MoReS4 [Cm] by optB88-vdW -> unit cell volume (Z = 2) 218.8 Å³
Ta2PdSb3 [P-4m2] by OFR2 -> volume of the conventional unit cell 120.3 Å³, number of formula units Z 1, volume per atom 20.05 Å³
normal spinel Ga2MgO4 by SevenNet-l3i5 (machine-learned potential) -> conventional cell volume 604.4 Å³, number of atoms in the cell 56
Ba3MgRh2O9 [P-3m1] by r²SCAN -> volume of the conventional unit cell 195.4 Å³, number of atoms in the cell 15